- vacancy-ordered double perovskite Cs2SnBr6 [Fm-3m]: HSE06, corrected for spin-orbit coupling computed Eg^dir 2.60 eV
- zinc-blende GaSb, Ga-site Si, at the chemical potential limit most favorable to the defect: r²SCAN+rVV10 with HSE06 band edges (remark: further charges may be stable) defect formation energy of the +1 charge state for EF at the valence band edge 0.40 eV, defect formation energy of the 0 charge state for EF at the valence band edge 1.27 eV, defect formation energy of the -1 charge state for EF at the valence band edge 2.46 eV